Computed values

Calculations on CaU2O6 (space group Immm, orthorhombic) with r²SCAN+U yield a mean Bader charge (Ca) of 1.61 e, a mean Bader charge (U) of 2.87 e and a mean Bader charge (O) of -1.22 e.

Calculations on Fe3Pt2PdNi2 (space group Pmmm) with optB88-vdW yield a magnetic moment of 1.4 μB/atom.

With DFT-LDA, we obtain for ScNi (space group Pm-3m) a computed band gap of 0.0 eV.

With HSE06 hybrid DFT, we obtain for antifluorite Ca2Sn a volume of 36 Å³/atom.

With r2SCAN meta-GGA, we obtain for La3Mg3Pd2In (space group P-62m, hexagonal) a field gradient Vzz (In) of -5.57 ×10²¹ V/m², a field gradient's asymmetry (In) of 0.00, a quadrupole coupling size (In) of 104 MHz and a highest NQR line (In) of 17.3 MHz.

With r2SCAN meta-GGA, we obtain for TiTaCo2 (space group Fm-3m) a states at the Fermi level of 0.87 per eV per atom.

With r²SCAN+rVV10, we obtain for BaLaPtTe3 (space group Cmcm, orthorhombic) a states at Fermi level with spin-orbit coupling of 0.50 per eV per atom.

Calculations on AgCu5Sn2 (space group Pmm2) with r2SCAN meta-GGA yield a formation energy of 0.1 eV/atom.

Calculations on the (10-13) surface plane of dhcp Pr (space group P63/mmc, hexagonal) with r2SCAN meta-GGA yield a work function of 2.8 eV. Experimentally, Pr (P63/mmc) has a work function of 2.7 eV (value at 0 K).

With r²SCAN+rVV10, we obtain for YCu2ScTe4 (space group P2/m, monoclinic) a highest phonon frequency of 237 cm-1, a highest longitudinal phonon frequency at gamma of 237 cm-1, a mean phonon frequency of 121 cm-1, a Debye temperature of the mean phonon frequency of 233 K, a widest phonon gap of 0 cm-1 and a zero point energy of 22.6 meV/atom.

With r2SCAN meta-GGA, we obtain for CaIr3B2 (space group P6/mmm, hexagonal) a mean Bader basin volume (Ca) of 12.0 Å³, a mean Bader basin volume (Ir) of 18.1 Å³ and a mean Bader basin volume (B) of 6.7 Å³.

Calculations on O(F) in BaZn(BO3)F (space group P-6, hexagonal) (in the growth regime where the defect forms most readily) with r²SCAN with HSE06 band edges yield a formation energy with Fermi level at valence band top (charge +1) of 0.19 eV, a formation energy with Fermi level at valence band top (charge 0) of 1.04 eV and a formation energy with Fermi level at valence band top (charge -1) of 2.94 eV.

With r²SCAN shifted to the HSE06 gap, we obtain for K4Ta2O7 (space group C2/m, monoclinic) a refractive index at long wavelengths of 1.67, an electronic permittivity of 2.77, a refractive index at 589 nm of 1.69, a birefringence at long wavelengths of 0.070, a birefringence at 589 nm of 0.073 and a Abbe number of 43.

With r²SCAN+U, we obtain for VMo2O6 (space group P42/mnm, tetragonal) a mean Bader basin volume (V) of 7.2 Å³, a mean Bader basin volume (Mo) of 10.4 Å³ and a mean Bader basin volume (O) of 11.8 Å³.

With r2SCAN meta-GGA, we obtain for Pt4Sb (space group Imma, orthorhombic) a mean Bader basin volume (Pt) of 17.2 Å³ and a mean Bader basin volume (Sb) of 15.2 Å³.

With r2SCAN meta-GGA, we obtain for ZrAl2Si (space group Cmcm) a quadrupole coupling size (Al) of 0.807 MHz, a highest NQR line (Al) of 0.224 MHz, a field gradient Vzz (Si) of 4.57 ×10²¹ V/m² and a field gradient's asymmetry (Si) of 0.44.

Calculations on InAg6Ga (space group P4/mmm, tetragonal) with MS-PBEl yield a volume of 18 Å³/atom.

Calculations on Ti2CCl2 MXene with vdW-DF3-opt2 yield a magnetic moment of 0.0 μB/atom.

Calculations on the PbSnO3–BaZrxGe1−xO3 (x = 0.5) heterointerface, coherently strained to (001)-oriented PbSnO3 with a dielectric-dependent hybrid+SOC yield a hole barrier from the first layer into the second of 0.737 eV, a computed first layer's gap of 3.003 eV and a computed second layer's gap of 5.950 eV.

Calculations on Ta2MnFe3 (space group R-3m, rhombohedral) with r2SCAN meta-GGA yield a sizes of spin moments (with spin-orbit coupling, Ta) of 0.39 μB, a sizes of spin moments (with spin-orbit coupling, Mn) of 2.22 μB, a sizes of spin moments (with spin-orbit coupling, Fe) of 2.27 μB and a net spin moment (with spin-orbit coupling) of 7.63 μB per formula unit.

With r2SCAN meta-GGA, we obtain for the (311) surface plane of Ag2O (space group Fd-3m, cubic) (remark: perhaps lowered by a distortion) a surface energy of 0.2 J/m2.

With r2SCAN meta-GGA, we obtain for Ta3Nb3Pt2 (space group R32, rhombohedral) (m/n superlattice, m = 1, n = 1) a density of states within about 0.4 eV of the Fermi level of 0.969 states/eV per atom.

With r2SCAN meta-GGA, we obtain for Ti4C2BiSb (space group P-6m2, hexagonal) a shear modulus of 48.0 GPa, a Young's modulus of 129 GPa, a Poisson ratio of 0.34, a density of 7.36 g/cm³, a hydrostatic bulk modulus of 132 GPa and a universal anisotropy index of 1.7.

Calculations on TaAg2In (space group F-43m, cubic) with HSE06 hybrid DFT yield a computed band gap of 0.0 eV.